half-Heusler HfIrSb [F-43m]
functional: HSE06 with spin-orbit coupling where it matters, averaged at 300 K, over all directions
average effective mass of holes with the HSE06 hybrid functional: 0.54 m₀

rhombohedral ordered CdTe0.25S0.75 [R3m, No. 160]
functional: HSE06 with spin-orbit coupling where it matters, averaged at 300 K, over all directions
average effective mass of holes with the HSE06 hybrid functional: 0.35 m₀